Simulation summary

Formula  Space group  System  Functional  Remark  Result
Tl3PS4 (011)  Pnma, #62  outermost layer S, subsurface Tl  r2SCAN+rVV10  -  surface energy γ 0.27 J m-2
IrPt2Zn4  Cmmm  -  r²SCAN  -  real part of the dielectric function at 633 nm -10; imaginary permittivity ε″ at 633 nm 22
La2YIn3  P4/mmm, #123  -  r²SCAN  metallic, and in good metals electrons carry most of the heat  K/G 2.25; speed of longitudinal sound waves 3.59 km s⁻¹; transverse sound velocity 1.90 km s⁻¹; mean sound speed 2.12 km s⁻¹; Debye temperature 204 K; κL,min 0.43 W m-1 K-1
C5H8Te3  C2/c, #15  -  evGW0@r2SCAN  -  theoretical bandgap energy 2.43 eV